Q: What does r2SCAN+U give for PuGaRb2Cl6 [P21/c]?
A: The theoretical least direct gap is 2.01 eV and the theoretical band gap with spin-orbit coupling is 1.76 eV.